Calculated properties

InAl3AsP3 (R3m); PET-OMAD-S (machine-learned potential); lattice thermal conductivity (κ_xx + κ_yy + κ_zz)/3 at 300 K: 25.28 W/mK; phonon thermal conductivity κ_ph in the plane normal to c at 300 K: 31.76 W/mK; lattice thermal conductivity parallel to c (300 K): 12.32 W/mK; κ_l,avg (300 K, no isotope scattering): 25.31 W/mK
Zn2Hg2BeTe5 (R3m); DFT-r2SCAN (remark: doubtful); lattice thermal conductivity (κ_xx + κ_yy + κ_zz)/3 at 300 K: 1.623 W/mK; phonon thermal conductivity κ_ph in the plane normal to c at 300 K: 1.932 W/mK; lattice thermal conductivity parallel to c (300 K): 1.004 W/mK; κ_l,avg (300 K, no isotope scattering): 1.640 W/mK